First-principles data

## MoNbS2Se2 (P3m1)
PBE+D3(BJ) results
mean atomic volume: 19.1 Å³ per atom

## CdNaP (P63mc)
BLYP results
mean atomic volume: 27.6 Å³ per atom

## CsCl-type CaHg (Pm-3m)
DFT (PBEsol) results
formation enthalpy: -0.63 eV per atom
expt.: formation enthalpy = -114 kJ/mol (298 K, Knudsen effusion mass spectrometry)

## PbSb2O6 (P-31m)
DFT (PBEsol) results
Voigt–Reuss–Hill shear modulus: 45.91 GPa
Young's modulus (Voigt–Reuss–Hill average): 119.8 GPa
stiffness matrix element C11: 227.4 GPa
stiffness matrix element C12: 113.3 GPa
stiffness matrix element C13: 60.21 GPa

## zinc-blende BP (F-43m)
PBEsol on HSE06 bands + spin-orbit coupling results
isotropic average of the electron mobility at T = 300 K: 1389 cm²/(V s)
average electron mobility in the strained plane at 300 K: 1389 cm²/(V s)
out-of-plane electron mobility at 300 K under in-plane strain: 1389 cm²/(V s)
directionally averaged hole mobility at 300 K: 1010 cm²/(V s)
μh (strain-plane average, 300 K): 1010 cm²/(V s)
hole drift mobility perpendicular to the plane of strain (T = 300 K): 1010 cm²/(V s)
expt.: electron mobility = 40 cm²/(V s) (zincblende, 300 K, approximate), hole mobility = 70 cm²/(V s) (300 K)

## MnPb4Se5 (R-3m)
r²SCAN+rVV10 results
mean atomic volume: 27.0 Å³ per atom

## FeMn2Cl6 (P21212)
r²SCAN+U results
total magnetic moment per atom: 0.00 μB/atom

## WUC2 (Pnma)
DFT (r2SCAN) results
energy liberated by reaction with solid H2O: 2.44 eV per molecule